formula & symmetry & theory & bulk modulus B$_{0}$ [GPa] \\
\hline
FeIn(BO3)2 & R-3 & r2SCAN+U & 185 \\
ZnH$_{12}$TeO$_{9}$ & R3 & MACE-MPA-0 (machine-learned potential) & 30 \\